{"formula": "B₄C (010) (Cm)/PoO₂ (111) (Fm3̄m)", "xc": "r2SCAN+rVV10 with HSE06 band edges", "valence offset (film less substrate) [eV]": 0.916, "conduction offset (film less substrate) [eV]": 2.53}
{"formula": "K₂Pt (111) (Fm3̄m)/Si (100) (Fd3̄m)", "xc": "r2SCAN+rVV10 with HSE06 band edges", "valence offset (film less substrate) [eV]": -0.929, "conduction offset (film less substrate) [eV]": -0.220}
{"formula": "Fd-3m Ca2Ta2O7(110) on Fm-3m Rb2PbCl6(110)", "xc": "r2SCAN+rVV10 with HSE06 band edges", "valence offset (film less substrate) [eV]": 1.54, "conduction offset (film less substrate) [eV]": 2.98}
{"formula": "Pnma Ba3GeO(010) on Fm-3m Cs2ZrCl6(100)", "xc": "r2SCAN+rVV10 with HSE06 band edges", "valence offset (film less substrate) [eV]": 4.72, "conduction offset (film less substrate) [eV]": 0.37}
{"formula": "RbDyS₂ (112̄0) (R3̄m)/TeO₂ (100) (P4₁2₁2)", "xc": "r2SCAN+rVV10 with HSE06 band edges", "remark": "4f levels left out", "valence offset (film less substrate) [eV]": 0.822, "conduction offset (film less substrate) [eV]": -0.164}
{"formula": "ZnF₂ (100) (P4₂/mnm)/InI (010) (Cmcm)", "xc": "r2SCAN+rVV10 with HSE06 band edges", "valence offset (film less substrate) [eV]": -5.48, "conduction offset (film less substrate) [eV]": -0.744}
{"formula": "RuS₂ (100) (Pa3̄)/CuAlO₂ (101̄0) (P6₃/mmc)", "xc": "r2SCAN+rVV10 with HSE06 band edges", "valence offset (film less substrate) [eV]": 0.21, "conduction offset (film less substrate) [eV]": -1.55}
{"formula": "Bi₂Al₄O₉ (100) (Pbam)/WSe₂ (0001) (P6₃/mmc)", "xc": "r2SCAN+rVV10 with HSE06 band edges", "valence offset (film less substrate) [eV]": -0.61, "conduction offset (film less substrate) [eV]": 1.83}
{"formula": "Fm-3m MgO(100) on Pm-3m SrTiO3(100)", "xc": "HSE06", "remark": "this method missed its lab check", "valence offset (film less substrate) [eV]": -0.23, "experiment": "the interface of MgO with SrTiO3: valence band offset 0 eV (in size)"}
{"formula": "LaAlO₃ (0001) (R3̄c)/MoS₂ (0001) (P6₃/mmc)", "xc": "r2SCAN+rVV10 with HSE06 band edges", "valence offset (film less substrate) [eV]": -1.59, "conduction offset (film less substrate) [eV]": 2.21}
{"formula": "HfS₃ (001) (P2₁/m)/GaN (112̄0) (P6₃mc)", "xc": "r2SCAN+rVV10 with HSE06 band edges", "valence offset (film less substrate) [eV]": -0.62, "conduction offset (film less substrate) [eV]": -1.88}
{"formula": "CdGeAs₂ (100) (I4̄2d)/MgGeP₂ (001) (I4̄2d)", "xc": "r2SCAN+rVV10", "remark": "not checked against measurements", "valence offset (film less substrate) [eV]": 0.60, "conduction offset (film less substrate) [eV]": -0.96}
{"formula": "AgAlTe₂ (101) (I4̄2d)/Ag₃PS₄ (100) (Pmn2₁)", "xc": "r2SCAN+rVV10 with HSE06 band edges", "valence offset (film less substrate) [eV]": 0.704, "conduction offset (film less substrate) [eV]": 0.370}
{"formula": "Ca₂Ta₂O₇ (110) (Fd3̄m)/GaP (110) (F4̄3m)", "xc": "r2SCAN+rVV10 with HSE06 band edges", "valence offset (film less substrate) [eV]": -1.64, "conduction offset (film less substrate) [eV]": -0.14}
{"formula": "F-43m BeTe(110) on P-3m1 CaMg2As2(10-11)", "xc": "r2SCAN+rVV10 with HSE06 band edges", "valence offset (film less substrate) [eV]": -1.13, "conduction offset (film less substrate) [eV]": -0.593}
{"formula": "HfS₂ (0001) (P3̄m1)/CdSe (101̄0) (P6₃mc)", "xc": "r2SCAN+rVV10 with HSE06 band edges", "valence offset (film less substrate) [eV]": -0.719, "conduction offset (film less substrate) [eV]": -0.331}
{"formula": "CaPtO₃ (010) (Cmcm)/Zr₂N₂S (0001) (P6₃/mmc)", "xc": "r2SCAN+rVV10 with HSE06 band edges", "valence offset (film less substrate) [eV]": -1.71, "conduction offset (film less substrate) [eV]": -0.03}
{"formula": "P63mc CdS(11-20) on P212121 Ag2SiO3(001)", "xc": "r2SCAN+rVV10 with HSE06 band edges", "valence offset (film less substrate) [eV]": 0.128, "conduction offset (film less substrate) [eV]": 0.301}
{"formula": "BP (110) (F4̄3m)/Si (110) (Fd3̄m)", "xc": "r2SCAN+rVV10 with HSE06 band edges", "valence offset (film less substrate) [eV]": 0.09, "conduction offset (film less substrate) [eV]": 0.92}
{"formula": "ZnTe (111)A (F4̄3m)/Bi₂Te₃ (0001) (R3̄m), lattice match 2", "xc": "r2SCAN+rVV10 with HSE06 band edges", "valence offset (film less substrate) [eV]": 0.839, "conduction offset (film less substrate) [eV]": 2.61}
{"formula": "P-3m1 Mg3Sb2(0001) on Fm-3m BaF2(111)", "xc": "r2SCAN+rVV10 with HSE06 band edges", "valence offset (film less substrate) [eV]": 7.66, "conduction offset (film less substrate) [eV]": -0.659}
{"formula": "CaS (100) (Fm3̄m)/FeSi (100) (P2₁3)", "xc": "r2SCAN+rVV10 with HSE06 band edges", "valence offset (film less substrate) [eV]": -1.29, "conduction offset (film less substrate) [eV]": 0.651}
{"formula": "BN (110) (F4̄3m)/LaAlO₃ (110) (Pm3̄m)", "xc": "r2SCAN+rVV10 with HSE06 band edges", "valence offset (film less substrate) [eV]": 1.62, "conduction offset (film less substrate) [eV]": 2.54}
{"formula": "Y₃TaO₇ (010) (C222₁)/Bi₂TeO₆ (010) (Cmce)", "xc": "r2SCAN+rVV10 with HSE06 band edges", "valence offset (film less substrate) [eV]": -0.0314, "conduction offset (film less substrate) [eV]": 2.07}
{"formula": "ZnSe (100) (F4̄3m)/MnSe (100) (Fm3̄m)", "xc": "r2SCAN+rVV10 with HSE06 band edges", "valence offset (film less substrate) [eV]": -0.42, "conduction offset (film less substrate) [eV]": -0.28, "experiment": "the interface of MnSe with ZnSe: valence band offset 0.17 eV (in size)"}
{"formula": "GaSb (111)A (F4̄3m)/Al₂O₃ (0001) (R3̄c)", "xc": "r2SCAN+rVV10 with HSE06 band edges", "valence offset (film less substrate) [eV]": 4.82, "conduction offset (film less substrate) [eV]": -2.76}
{"formula": "InTaO₄ (111̄) (P2/c)/SrNb₂O₆ (011) (P2₁/c)", "xc": "r2SCAN+rVV10 with HSE06 band edges", "valence offset (film less substrate) [eV]": -0.79, "conduction offset (film less substrate) [eV]": 0.05}
{"formula": "Fddd Ag2SeO4(111) on Pm-3m BaSnO3(100), fit 2", "xc": "r2SCAN+rVV10 with HSE06 band edges", "valence offset (film less substrate) [eV]": 0.454, "conduction offset (film less substrate) [eV]": -0.0957}
{"formula": "R-3c Cr2O3(10-11) on Cmc21 Al4CO4(110)", "xc": "r2SCAN+rVV10 with HSE06 band edges", "valence offset (film less substrate) [eV]": -1.19, "conduction offset (film less substrate) [eV]": -1.85}
{"formula": "AlInAs₂ (001) (P4̄m2) [zincblende (100)]/ZnSe (100) (F4̄3m), lattice match 2", "xc": "r2SCAN+rVV10 with dielectric-dependent hybrid r2SCAN band edges", "remark": "not checked against measurements", "valence offset (film less substrate) [eV]": 0.62, "conduction offset (film less substrate) [eV]": -0.53}
{"formula": "Ca₃SnO (110) (Pm3̄m)/KErS₂ (101̄4) (R3̄m)", "xc": "r2SCAN+rVV10 with HSE06 band edges", "remark": "4f levels left out", "valence offset (film less substrate) [eV]": 3.39, "conduction offset (film less substrate) [eV]": 0.44}
{"formula": "TlInTe₂ (110) (I4/mcm)/HfO₂ (111̄) (P2₁/c)", "xc": "r2SCAN+rVV10 with HSE06 band edges", "valence offset (film less substrate) [eV]": 3.08, "conduction offset (film less substrate) [eV]": -1.67}